Calculated properties

Formula; Space group; Theory; Remark; Result
CaCuN; P42/mmc; r2SCAN with spin–orbit coupling; The undoped crystal's own electrons and holes change the coefficient by 10 μV/K or more up to 10¹⁹ per cm³ at 600 K and up to 10²⁰ at 900 K, and the second set's often at heavier doping and lower temperature too. Those values, of which some even have their sign reversed, hang on the gap, and on giving electrons and holes the same relaxation time. r2SCAN usually makes a gap too narrow. HSE06 gives these bands a gap of 1.36 eV; "undoped electrical conductivity over relaxation time at 300 K 0.00059 ×10¹⁸ per Ω m s; undoped electrical conductivity over relaxation time at 600 K 0.21 ×10¹⁸ per Ω m s; undoped electrical conductivity over relaxation time at 900 K 1.9 ×10¹⁸ per Ω m s"
MgTa2S4; Imm2; HSE06 with spin–orbit coupling; -; "undoped electrical conductivity over relaxation time at 300 K 0.00017 ×10¹⁸ per Ω m s; undoped electrical conductivity over relaxation time at 600 K 0.054 ×10¹⁸ per Ω m s; undoped electrical conductivity over relaxation time at 900 K 0.50 ×10¹⁸ per Ω m s"
SnNb3S6; P63/mcm; HSE06 with spin–orbit coupling; -; "undoped electrical conductivity over relaxation time at 300 K 120 ×10¹⁸ per Ω m s; undoped electrical conductivity over relaxation time at 600 K 120 ×10¹⁸ per Ω m s; undoped electrical conductivity over relaxation time at 900 K 120 ×10¹⁸ per Ω m s"
ZnSiP; C2/m; HSE06 with spin–orbit coupling; -; "σ3/τ (undoped, 300 K) 0.00023 ×10¹⁸ per Ω m s; σ3/τ (undoped, 600 K) 0.025 ×10¹⁸ per Ω m s; σ3/τ (undoped, 900 K) 0.20 ×10¹⁸ per Ω m s"
Cu2ZnGeTe4; I-42m; HSE06 with spin–orbit coupling; -; "undoped electrical conductivity over relaxation time along the a axis at 300 K 0.022 ×10¹⁸ per Ω m s; undoped electrical conductivity over relaxation time along the a axis at 600 K 0.48 ×10¹⁸ per Ω m s; undoped electrical conductivity over relaxation time along the a axis at 900 K 1.7 ×10¹⁸ per Ω m s; c-axis electrical conductivity per relaxation time σ/τ of the undoped material at 300 K 0.021 ×10¹⁸ per Ω m s; c-axis electrical conductivity per relaxation time σ/τ of the undoped material at 600 K 0.44 ×10¹⁸ per Ω m s; c-axis electrical conductivity per relaxation time σ/τ of the undoped material at 900 K 1.5 ×10¹⁸ per Ω m s"
La2 N6 Sr1 Ta2; I4/mmm; HSE06 with spin–orbit coupling; -; "undoped electrical conductivity over relaxation time along the a axis at 600 K 0.0045 ×10¹⁸ per Ω m s; undoped electrical conductivity over relaxation time along the a axis at 900 K 0.11 ×10¹⁸ per Ω m s"
B4 Dy1 Mo1; Pbam; HSE06 hybrid DFT; -; "undoped electrical conductivity over relaxation time at 300 K 0.00033 ×10¹⁸ per Ω m s; undoped electrical conductivity over relaxation time at 600 K 0.13 ×10¹⁸ per Ω m s; undoped electrical conductivity over relaxation time at 900 K 1.1 ×10¹⁸ per Ω m s"
Cu2 Ga2 Se3 Te1; C2; HSE06 with spin–orbit coupling; -; "ratio of electrical conductivity to relaxation time along the highest-conductivity axis at 900 K without doping 0.0023 ×10¹⁸ per Ω m s; σ/τ (no doping, second principal direction, T = 900 K) 0.0022 ×10¹⁸ per Ω m s; σ3/τ (undoped, 900 K) 0.0021 ×10¹⁸ per Ω m s"
Ca1 N2 Sr1 Zn1; I4mm; HSE06 with spin–orbit coupling; -; "undoped electrical conductivity over relaxation time along the a axis at 900 K 0.00034 ×10¹⁸ per Ω m s; c-axis electrical conductivity per relaxation time σ/τ of the undoped material at 900 K 0.00017 ×10¹⁸ per Ω m s"
Ba1 Ca1 Ge1; Pnma; HSE06 with spin–orbit coupling; -; "undoped electrical conductivity over relaxation time at 600 K 0.0098 ×10¹⁸ per Ω m s; undoped electrical conductivity over relaxation time at 900 K 0.15 ×10¹⁸ per Ω m s"
Cu1 Mg1 Se3 Y1; P2_1/m; r2SCAN with spin–orbit coupling; The undoped crystal's own electrons and holes change the coefficient by 10 μV/K or more up to 10¹⁸ per cm³ at 900 K, and the second set's often at heavier doping and lower temperature too. Those values hang on the gap, and on giving electrons and holes the same relaxation time. r2SCAN usually makes a gap too narrow; "ratio of electrical conductivity to relaxation time along the highest-conductivity axis at 600 K without doping 0.00094 ×10¹⁸ per Ω m s; ratio of electrical conductivity to relaxation time along the highest-conductivity axis at 900 K without doping 0.035 ×10¹⁸ per Ω m s; σ/τ (no doping, second principal direction, T = 600 K) 0.00063 ×10¹⁸ per Ω m s; σ/τ (no doping, second principal direction, T = 900 K) 0.024 ×10¹⁸ per Ω m s; σ3/τ (undoped, 600 K) 0.00014 ×10¹⁸ per Ω m s; σ3/τ (undoped, 900 K) 0.0055 ×10¹⁸ per Ω m s"
Ag2CdGeTe4; I-4; r2SCAN with spin–orbit coupling; The undoped crystal's own electrons and holes change the coefficient by 10 μV/K or more up to 10¹⁸ per cm³ at 300 K, up to 10¹⁹ at 600 K and up to 10²⁰ at 900 K, and the second set's often at heavier doping and lower temperature too. Those values, of which some even have their sign reversed, hang on the gap, and on giving electrons and holes the same relaxation time. r2SCAN usually makes a gap too narrow. HSE06 gives these bands a gap of 0.61 eV; "undoped electrical conductivity over relaxation time at 300 K 0.021 ×10¹⁸ per Ω m s; undoped electrical conductivity over relaxation time at 600 K 0.32 ×10¹⁸ per Ω m s; undoped electrical conductivity over relaxation time at 900 K 1.1 ×10¹⁸ per Ω m s"
Tm2NiAs2; P63/mmc; r2SCAN with spin–orbit coupling; The undoped crystal's own electrons and holes change the coefficient by 10 μV/K or more up to 10²¹ per cm³ at 300 K, up to 10²¹ at 600 K and up to 10²¹ at 900 K, and the second set's often at heavier doping and lower temperature too. Those values, of which some even have their sign reversed, hang on the overlap, and on giving electrons and holes the same relaxation time. r2SCAN can close a real gap. In the DFT code and without spin-orbit coupling, HSE06 gives these bands no gap; "undoped electrical conductivity over relaxation time along the a axis at 300 K 100 ×10¹⁸ per Ω m s; undoped electrical conductivity over relaxation time along the a axis at 600 K 110 ×10¹⁸ per Ω m s; undoped electrical conductivity over relaxation time along the a axis at 900 K 120 ×10¹⁸ per Ω m s; c-axis electrical conductivity per relaxation time σ/τ of the undoped material at 300 K 60 ×10¹⁸ per Ω m s; c-axis electrical conductivity per relaxation time σ/τ of the undoped material at 600 K 58 ×10¹⁸ per Ω m s; c-axis electrical conductivity per relaxation time σ/τ of the undoped material at 900 K 56 ×10¹⁸ per Ω m s"
β-GeTe; -; r2SCAN with spin–orbit coupling; The undoped crystal's own electrons and holes change the coefficient by 10 μV/K or more up to 10¹⁸ per cm³ at 300 K, up to 10¹⁹ at 600 K and up to 10²⁰ at 900 K, and the second set's often at heavier doping and lower temperature too. Those values hang on the gap, and on giving electrons and holes the same relaxation time. r2SCAN can close a real gap. HSE06 gives these bands a gap of 0.29 eV; "undoped electrical conductivity over relaxation time at 300 K 2.0 ×10¹⁸ per Ω m s; undoped electrical conductivity over relaxation time at 600 K 8.7 ×10¹⁸ per Ω m s; undoped electrical conductivity over relaxation time at 900 K 24 ×10¹⁸ per Ω m s"
Mo1 S4 Se4 W3; P3m1; HSE06 with spin–orbit coupling; -; "undoped electrical conductivity over relaxation time along the a axis at 600 K 0.00079 ×10¹⁸ per Ω m s; undoped electrical conductivity over relaxation time along the a axis at 900 K 0.027 ×10¹⁸ per Ω m s"
Bi2GeSe4; R3m; r2SCAN with spin–orbit coupling; The undoped crystal's own electrons and holes change the coefficient by 10 μV/K or more up to 10¹⁹ per cm³ at 300 K, up to 10²⁰ at 600 K and up to 10²⁰ at 900 K, and the second set's often at heavier doping and lower temperature too. Those values, of which some even have their sign reversed, hang on the overlap, and on giving electrons and holes the same relaxation time. r2SCAN can close a real gap. HSE06 gives these bands a gap of 0.03 eV; "undoped electrical conductivity over relaxation time along the a axis at 300 K 2.7 ×10¹⁸ per Ω m s; undoped electrical conductivity over relaxation time along the a axis at 600 K 6.4 ×10¹⁸ per Ω m s; undoped electrical conductivity over relaxation time along the a axis at 900 K 10 ×10¹⁸ per Ω m s; c-axis electrical conductivity per relaxation time σ/τ of the undoped material at 300 K 1.2 ×10¹⁸ per Ω m s; c-axis electrical conductivity per relaxation time σ/τ of the undoped material at 600 K 2.2 ×10¹⁸ per Ω m s; c-axis electrical conductivity per relaxation time σ/τ of the undoped material at 900 K 3.3 ×10¹⁸ per Ω m s"
F1 In1 S4 Sb2; C2/m; HSE06 with spin–orbit coupling; -; undoped electrical conductivity over relaxation time at 900 K 8e-05 ×10¹⁸ per Ω m s
Ca2Sn; Pnma; HSE06 with spin–orbit coupling; -; "c-axis electrical conductivity per relaxation time σ/τ of the undoped material at 300 K 0.00062 ×10¹⁸ per Ω m s; c-axis electrical conductivity per relaxation time σ/τ of the undoped material at 600 K 0.089 ×10¹⁸ per Ω m s; c-axis electrical conductivity per relaxation time σ/τ of the undoped material at 900 K 0.58 ×10¹⁸ per Ω m s"
Zr2Ru3Sb2; R3m; r2SCAN with spin–orbit coupling; The undoped crystal's own electrons and holes change the coefficient by 10 μV/K or more up to 10¹⁸ per cm³ at 600 K and up to 10¹⁹ at 900 K, and the second set's often at heavier doping and lower temperature too. Those values hang on the gap, and on giving electrons and holes the same relaxation time. HSE06 gives these bands a gap of 1.15 eV; "undoped electrical conductivity over relaxation time at 600 K 0.019 ×10¹⁸ per Ω m s; undoped electrical conductivity over relaxation time at 900 K 0.35 ×10¹⁸ per Ω m s"
Ag6 S8 Ta1 V1; P-4m2; HSE06 with spin–orbit coupling; -; "undoped electrical conductivity over relaxation time along the a axis at 900 K 0.00015 ×10¹⁸ per Ω m s; c-axis electrical conductivity per relaxation time σ/τ of the undoped material at 900 K 0.00019 ×10¹⁸ per Ω m s"
As1 Hg1 P1; R3m; HSE06 with spin–orbit coupling; -; "undoped electrical conductivity over relaxation time along the a axis at 600 K 0.015 ×10¹⁸ per Ω m s; undoped electrical conductivity over relaxation time along the a axis at 900 K 0.25 ×10¹⁸ per Ω m s; c-axis electrical conductivity per relaxation time σ/τ of the undoped material at 600 K 0.023 ×10¹⁸ per Ω m s; c-axis electrical conductivity per relaxation time σ/τ of the undoped material at 900 K 0.40 ×10¹⁸ per Ω m s"
Nb1 S4 Sc1; C2/m; HSE06 with spin–orbit coupling; -; "σ3/τ (undoped, 300 K) 0.0013 ×10¹⁸ per Ω m s; σ3/τ (undoped, 600 K) 0.098 ×10¹⁸ per Ω m s; σ3/τ (undoped, 900 K) 0.60 ×10¹⁸ per Ω m s"
In2GeS; I-42d; HSE06 with spin–orbit coupling; -; "undoped electrical conductivity over relaxation time along the a axis at 600 K 0.0088 ×10¹⁸ per Ω m s; undoped electrical conductivity over relaxation time along the a axis at 900 K 0.15 ×10¹⁸ per Ω m s; c-axis electrical conductivity per relaxation time σ/τ of the undoped material at 600 K 0.0097 ×10¹⁸ per Ω m s; c-axis electrical conductivity per relaxation time σ/τ of the undoped material at 900 K 0.16 ×10¹⁸ per Ω m s"
Cu3 P1 S1 Se3; Cm; r2SCAN with spin–orbit coupling; The undoped crystal's own electrons and holes change the coefficient by 10 μV/K or more up to 10¹⁹ per cm³ at 600 K and up to 10²⁰ at 900 K, and the second set's often at heavier doping and lower temperature too. Those values, of which some even have their sign reversed, hang on the gap, and on giving electrons and holes the same relaxation time. r2SCAN usually makes a gap too narrow. HSE06 gives these bands a gap of 1.10 eV; "σ3/τ (undoped, 300 K) 0.00027 ×10¹⁸ per Ω m s; σ3/τ (undoped, 600 K) 0.063 ×10¹⁸ per Ω m s; σ3/τ (undoped, 900 K) 0.55 ×10¹⁸ per Ω m s"